r2SCAN predicts that Co2NNiPd in P4/mmm, no. 123 has an elastic constant C11 of 355 GPa, an elastic constant C12 of 153 GPa, an elastic constant C13 of 139 GPa, an elastic constant C33 of 357 GPa, an elastic constant C44 of 72.0 GPa and an elastic constant C66 of 74.0 GPa.
PBEsol+DMFT at 600 K with a fixed double counting predicts that FeMnRu2 in Pmm2, no. 25 (double counting: fixed, bands: pbesol, kelvin: 600) has a magnetic-ion character at the poorer band edge in DMFT, set to 0 if gapless or if a wide band determines the gap of 0.00 %.
r²SCAN+D3(BJ) predicts that AlBGaP3 in P3m1, no. 156 has an atomic volume of 17 Å3/atom.
r2SCAN gives AlCa2Si in Amm2, no. 38 an unscreened plasma frequency of 2.58 eV, a √⟨v_F²⟩ of 4.72 ×10⁵ m/s, a ρλ of 36.7 ×10⁻¹⁶ Ω m², a lowest plasma frequency ω_p of 1.42 eV, a largest principal value of ω_p of 3.84 eV and a ρλ product along the best axis of 17.5 ×10⁻¹⁶ Ω m².
r2SCAN gives Ni7Sc in Fm-3m, no. 225 a bare intraband plasma frequency ħω_p of 4.57 eV, a lowest plasmon frequency of 11.24 eV, a plasmonic figure of merit −ε′/ε″ at 633 nm of 0.50, a solar absorptance of an opaque sample of 34 %, a daylight transmittance of a 10 nm film of 28 % and a ⟨ε_2^inter⟩ (800–2500 nm) of 47.
r²SCAN+rVV10 gives a (100)-oriented surface of CsFeSe2 in C2/c, no. 15 a surface formation energy of 0.3 J/m2.
r2SCAN predicts that Sc5Sn3Zn in P63/mcm, no. 193 has a computed electronic band gap of 0.0 eV.
r2SCAN gives ZnBr2·2H2O in Immm a r2SCAN gap without SOC of 4.32 eV.
r2SCAN predicts that Au2La8Ru in C2/m, no. 12 (remark: metallic, and in good metals electrons carry most of the heat) has a ratio of bulk to shear moduli (K/G) of 3.11, a v_l of 2.41 km/s, a shear-wave speed c_s of 1.14 km/s, an average elastic wave velocity v_m of 1.29 km/s, a characteristic Debye temperature Θ of 122 K and a minimum lattice thermal conductivity of 0.26 W m-1 K-1.
PBEsol gives a (010)-oriented surface of CoGeNb in Pnma, no. 62 (t_film = 5.6 Å) a surface formation energy of 2.8 J/m2.
r2SCAN predicts that Fr2ZnPb in Cmcm has an atomic volume of 47 Å3/atom.
r²SCAN+rVV10 predicts that Ba4Cd3Li2P6 in Cmcm, no. 63 has an electron effective mass along a of 0.35 mₑ, a m_e*[001] of 0.39 mₑ and an electron effective mass along b of 7.0 mₑ.
r2SCAN gives ScSe2 in C2/m (remark: without LO-TO splitting) a highest optical phonon frequency at Γ of 294 1/cm.
r2SCAN predicts that thortveitite (Sc2Si2O7) in C2/m has an average frequency weighted by the Sc partial VDOS of 285 1/cm, an average frequency weighted by the Si partial VDOS of 589 1/cm and an average frequency weighted by the O partial VDOS of 501 1/cm.
r²SCAN shifted to the HSE06 gap predicts that Li3O6Ru2 in C2/m, no. 12 has a photon energy at which the direct absorption coefficient reaches 10 μm⁻¹ of 1.53 eV and an ideal solar cell efficiency for a 0.5 μm thick absorber with direct absorption only of 30.2 %.
r²SCAN+rVV10 gives sulfur trioxide in P21/c, no. 14 a convex hull distance ΔE_hull of 0.0 meV atom⁻¹, a cohesive energy per atom of 4.07 eV/atom and a theoretical density of 2.62 g cm⁻³. When SO3 (P21/c) is measured, the density is 2.42 g/cm³ (asbestos-like form). When SO3 (phase not stated) is measured, the cohesive energy is 1480.8 kJ/mol, or 3.8369 eV per atom (enthalpy of atomisation at 298 K).
r2SCAN predicts that a (10-10)-oriented surface of Nb2Ni3Si Laves phase (t_film = 4.2 Å) has a near-Fermi-level density of states (DOS, window half-width ≈ 0.2 eV) of 1.304 states/eV per atom.
LC-ωPBE gives Cs2Ge3S8Zn in P21/c, no. 14 (geometry: r2SCAN-rVV10) (remark: it relaxed far from the starting structure) a computed min. direct gap of 8.32 eV.
r2SCAN gives a W_Sn center in melt-quenched amorphous SnO2 (site average, Fermi energy at the valence band maximum, relative to body-centered cubic W and gray Sn) (remark: the same calculation in HSE06 failed its lab check; a learned potential made the glass; only 1 of 6 sites gave a value) a ΔE_f (charge state 0) of -1.23 eV.
r2SCAN gives EuRh2Si2 in I4/mmm an enthalpy of formation of -1.1 eV/atom.
HSE06 predicts that a (111)-oriented surface of Cs2I6Po in Fm-3m, no. 225 (top layer CsI3, then Po, from the bulk band edges) has a surface electron affinity of 4.1 eV.
r2SCAN gives Hf8FeCo2 in C2/m a magnitude of the Fe spin magnetic moment with spin-orbit coupling of 1.27 Bohr magnetons.
r2SCAN gives KErO2 in R-3m a potassium electric field gradient (V_zz) of -4.45 ×10²¹ V/m², a (V_xx − V_yy)/V_zz at the K site of 0.00, an absolute value of the nuclear quadrupole coupling constant of potassium of 6.49 MHz and a highest nuclear quadrupole resonance frequency of potassium of 3.25 MHz.
r²SCAN+rVV10 gives melt-quenched amorphous titanium aluminum tellurium oxide (Te/(Ti+Al+Te) = 0.3, Al/(Ti+Al+Te) = 0.2) (remark: a learned potential made the glass; this method failed its lab check; its conductivities tend to be low) an Allen–Feldman thermal conductivity κ_AF at T = 100 K of 0.396 W m-1 K-1, an Allen–Feldman thermal conductivity κ_AF at T = 150 K of 0.564 W m-1 K-1, an Allen–Feldman thermal conductivity κ_AF at T = 200 K of 0.688 W m-1 K-1, an Allen–Feldman thermal conductivity κ_AF at T = 250 K of 0.778 W m-1 K-1, an Allen–Feldman thermal conductivity κ_AF at T = 400 K of 0.930 W m-1 K-1 and an Allen–Feldman thermal conductivity κ_AF at T = 500 K of 0.979 W m-1 K-1.